| crystal | symmetry | method | remark | result |
|---|---|---|---|---|
| Zn2HgTe3 | No. 44 | MACE-MPA-0 (machine-learned potential) | - | volume of the conventional unit cell (Z = 2) 384.6 Å³ |
| Cu3Sb2P4 | P-43m | DFT (r2SCAN) | - | volume of the conventional unit cell 190.3 Å³; number of atoms in the cell 9 |
| gadolinium oxyhydroxide | No. 11 | DFT (r2SCAN) | - | volume of the conventional unit cell 92.88 Å³; number of formula units Z 2 |
| ordered Hg0.5Zn0.5O | No. 166 | r2SCAN+rVV10 | - | volume of the conventional unit cell (hexagonal axes, 12 atoms) 158.9 Å³ |
| HgMg2SSe2 | No. 119 | PET-OMat-S (machine-learned potential) | - | volume of the conventional unit cell 321.4 Å³; number of atoms in the cell 12; volume per atom 26.79 Å³ |
| InAlSc3N5 | No. 8 | DFT-PBEsol | - | volume of the conventional unit cell 218.8 Å³; number of formula units Z 2; volume per atom 10.94 Å³ |
| HgCu4O5 | No. 87 | hybrid DFT (HSE06) | - | volume of the conventional unit cell 213.4 Å³; number of formula units Z 2 |
| GeH3BCl5NSi | No. 11 | rVV10 | - | volume of the conventional unit cell (Z = 2) 467.2 Å³ |
| Zr6GaGe | P-6m2 | N12 | - | volume of the conventional unit cell 159.8 Å³; number of formula units Z 1 |
| chalcopyrite copper gallium diselenide | No. 122 | DFT-PBE | - | volume of the conventional unit cell (Z = 4) 362.3 Å³; volume per atom 22.65 Å³ |
| Al2Cu4Pd | No. 12 | DFT (r2SCAN) | - | volume of the conventional unit cell (14 atoms) 177.2 Å³ |
| GaAl2In2P4As | No. 44 | DFT (r2SCAN) | - | volume of the conventional unit cell 456.5 Å³; number of atoms in the cell 20 |
| Be2Hf5P | No. 140 | DFT (r2SCAN) | - | volume of the conventional unit cell 550.4 Å³; number of formula units Z 4 |
| Ru3Ni3Zr4Hf2 | No. 139 | HSEsol | - | volume of the conventional unit cell 391.6 Å³; number of formula units Z 2; volume per atom 16.32 Å³ |
| NiBi2S5 | No. 10 | r2SCAN+rVV10 | - | volume of the conventional unit cell (Z = 8) 1420 Å³ |
| AlIn5P5Sb | No. 25 | DFT (r2SCAN) | - | volume of the conventional unit cell 313.6 Å³; number of formula units Z 1; volume per atom 26.13 Å³ |
| Zn2Pt3O8 | No. 12 | DFT (r2SCAN) | - | volume of the conventional unit cell (26 atoms) 302.7 Å³ |
| Pb2Cs2Cl3Br3 | No. 47 | DFT-PBEsol | - | volume of the conventional unit cell 379.1 Å³; number of atoms in the cell 10 |
| Bi5Ba3 | No. 43 | r2SCAN+rVV10 | - | volume of the conventional unit cell 2476 Å³; number of formula units Z 8 |
| cesium titanium iodide | No. 225 | DFT-PBE | - | volume of the conventional unit cell 1656 Å³; number of atoms in the cell 36 |
| Al11Ni11Ti10Li7 | No. 25 | DFT (r2SCAN) | - | volume of the conventional unit cell 510.9 Å³; number of formula units Z 1; volume per atom 13.10 Å³ |
| RuPdBr6 | No. 12 | r2SCAN+rVV10 | - | volume of the conventional unit cell 435.4 Å³; number of atoms in the cell 16; volume per atom 27.21 Å³ |
| Ga2ZnMn5 | No. 139 | DFT-PBEsol | doubtful | volume of the conventional unit cell 196.7 Å³; number of atoms in the cell 16 |
| Ni3IrO8 | P2/m | DFT (r2SCAN) | - | volume of the conventional unit cell (Z = 1) 111.7 Å³; volume per atom 9.310 Å³ |